Computed values

| Formula | Symmetry | Case | Method | Remark | Barrier to splitting adsorbed H2O by a learned potential, which relaxed the structures [eV] | Transition-state energy for splitting H2O by a learned potential, which relaxed the structures [eV] | Energy of H2O's fragments side by side by a learned potential, which relaxed the structures [eV] |
|---|---|---|---|---|---|---|---|
| SnHf2C MAX phase | P6_3/mmc, no. 194 | (0001) face | PET-MAD, on structures that it relaxed and DFT didn't | on the Hf side of (0001), next to Hf | 0.19 | -0.776 | -4.42 |